Y5HfAs6 (C2/m, no. 12) / DFT (r2SCAN) / yttrium 4d occupation number per atom: 2.0 / hafnium 5d occupation number per atom: 2.7 / arsenic 4s occupation number per atom: 1.5 / band center ε_4s − E_F of occupied As states: -11.10 eV / arsenic 4p occupation number per atom: 4.0 / band center ε_4p − E_F of occupied As states: -3.04 eV
barium hexafluoroplumbate (R-3m, no. 166) / DFT (r2SCAN) / modulus of rigidity (G): 22 GPa / Young's modulus E: 57 GPa
LiAg3O2 (Ibam), holes / r2SCAN+SOC (remark: The undoped crystal's own electrons and holes change the coefficient by 10 μV/K or more up to 10¹⁸ per cm³ at 900 K, and the second set's often at heavier doping and lower temperature too. Those values hang on the gap, and on giving electrons and holes the same relaxation time. r2SCAN usually makes a gap too narrow. HSE06 gives these bands a gap of 1.83 eV) / peak relaxation-time-normalized power factor at 300 K: 7.8 ×10¹⁰ W/(m K² s) / peak relaxation-time-normalized power factor at 600 K: 22 ×10¹⁰ W/(m K² s) / peak relaxation-time-normalized power factor at 900 K: 35 ×10¹⁰ W/(m K² s)
EuRhAl4Si2 (P4/mmm) / DFT (r2SCAN) / aluminum 3p occupation number per atom: 2.0 / band center ε_3p − E_F of occupied Al states: -4.14 eV / silicon 3p occupation number per atom: 2.9 / band center ε_3p − E_F of occupied Si states: -3.84 eV
CaGe2O5 (P-1), Sb on Ge's site, site 1b at 0 0 0.5 / DD-RSH-CAM / (1−/1+) CTL above the VBM: 5.72 eV / (1−/1+) CTL below the CBM: 0.63 eV
NbRhCoCu (F-43m, no. 216) / hybrid DFT (HSE06) / E_form: -0.11 eV atom⁻¹
U4C2N (R-3m) / DFT (r2SCAN) / calculated bandgap: 0.00 eV
silver thioarsenate (Pmn21, no. 31), W-on-Ag substitution (site 2 of 2), sublattice concentration 1/12 / r2SCAN+rVV10 (remark: doubtful: it includes the strain energy of another functional's geometry) / ΔE_sub: -0.35 eV
Th2Rh6B (Fm-3m) / DFT (r2SCAN) / electronic density of states at the Fermi level N(E_F): 0.74 per eV per atom
Y6AuSe3S2 (C2/m) / DFT (r2SCAN) / elastic tensor component C46: 20.6 GPa
Ag5Cu (P4/mmm, no. 123) / hybrid DFT (HSE06) / cell volume per atom: 16.8 Å3/atom
olivine cobalt orthosilicate / r2SCAN+U and HSE06 / high-frequency dielectric constant: 3.45 / ionic dielectric constant ε_ion: 4.63 / n: 1.86 / optical birefringence: 0.054 / R (below E_g): 0.090 / α_e: 7.96 Å³ per formula unit [expt.: Co2SiO4 (beta (modified spinel), Imma): refractive index 1.93 (at 589 nm, middle principal value)]
Ca2PdAu6 (P-3m1, no. 164) / DFT (r2SCAN) / imaginary part of the interband dielectric function at 0.5 eV: 94 / imaginary part of the interband dielectric function at 0.75 eV: 68 / imaginary part of the interband dielectric function at 1 eV: 33 / imaginary part of the interband dielectric function at 1.25 eV: 22 / imaginary part of the interband dielectric function at 1.5 eV: 24 / imaginary part of the interband dielectric function at 2 eV: 16
Na2InCrSe4 (P2/m, no. 10) / DFT (r2SCAN) / energy above hull (E_hull): 21 meV atom⁻¹ / E_coh per atom: 3.31 eV atom⁻¹ / density: 4.88 g/cc
B2 rubidium fluoride / DFT (r2SCAN) / specific isochoric heat capacity c_v at T = 298 K: 0.460 J g⁻¹ K⁻¹
Rb3NdTm2O6 (C2/m) / hybrid DFT (HSE06) (remark: 4f levels left out) / calculated bandgap: 4.98 eV
Ir2P3N (P21, no. 4) / HSE03 / calculated bandgap: 0.80 eV
Cr2GeO4F2 (Pnma) / r2SCAN+U / modulus of rigidity (G): 74.0 GPa / Young's modulus E: 185 GPa / Poisson's ratio σ: 0.25 / density: 4.68 g/cc / B: 122 GPa / universal elastic anisotropy (A_U): 0.27
CeBe13 (Fm-3c) / DFT (r2SCAN) / energy above hull (E_hull): 0.0 meV atom⁻¹ / E_coh per atom: 3.97 eV atom⁻¹ / density: 3.12 g/cc [expt.: density 3.041 g/cm³ (X-ray density)]
tetragonal GeO2(100)/WSe2(0001) interface / r2SCAN+rVV10 with HSE06 band edges / E_v(GeO2) - E_v(WSe2): -3.98 eV / E_c(GeO2) - E_c(WSe2): -1.65 eV
Ag7AuF12 (Immm) / DFT (r2SCAN) / E_form: -1.20 eV atom⁻¹
Li3BaGe2 (C2/m, no. 12) / DFT (r2SCAN) / cell volume per atom: 21.2 Å3/atom
NaTeI4 (I-4m2, no. 119) / r2SCAN+rVV10 / electric field gradient V_zz at Na: 0.06 ×10²¹ V/m² / EFG asymmetry (Na): 0.00 / absolute value of the nuclear quadrupole coupling constant of sodium: 0.142 MHz / frequency of the uppermost Na NQR line: 0.071 MHz / electric field gradient V_zz at Te: 30.0 ×10²¹ V/m² / EFG asymmetry (Te): 0.00
Ba6RhP2I3 (C2/m, no. 12) / r2SCAN+rVV10 / calculated smallest direct gap: 1.77 eV / calculated band-gap energy (incl. SOC): 1.74 eV
ScIn8Ga16Al7O48 (C2, no. 5) / r2SCANh / E_form: -2.33 eV atom⁻¹
Be2CON2 (Pmn21, no. 31) / DFT (r2SCAN) / modulus of rigidity (G): 110 GPa / Young's modulus E: 281 GPa
ScSe2 (C2/m, no. 12), positive charge carriers (holes) / HSE06+SOC / peak relaxation-time-normalized power factor at 300 K: 15 ×10¹⁰ W/(m K² s) / peak relaxation-time-normalized power factor at 600 K: 40 ×10¹⁰ W/(m K² s) / peak relaxation-time-normalized power factor at 900 K: 61 ×10¹⁰ W/(m K² s)
K4ZnSb2 (R-3m) / DFT (PBEsol) / K_0: 14 GPa
amorphous Sn70Ga30 oxide / DFT (r2SCAN) (remark: a learned potential made the glass) / total dielectric constant (electronic + ionic): 14.167
Pt3Al (Pm-3m, no. 221) / DFT-LDA / average DOS within approximately ±0.4 eV of the Fermi level: 0.600 states/eV per atom
Sc3Rh4In (R-3m) / DFT (r2SCAN) / resistivity ρ at 300 K: 18.0 uOhm cm
Lu3Ir2Hg (P4/mmm, no. 123) / DFT (r2SCAN) / Lu 5d partial density of states at the Fermi level per eV per Lu atom: 0.35 / Lu 4f partial density of states at the Fermi level per eV per Lu atom: 0.002 / Ir 5d partial density of states at the Fermi level per eV per Ir atom: 0.40 / Hg 5d partial density of states at the Fermi level per eV per Hg atom: 0.022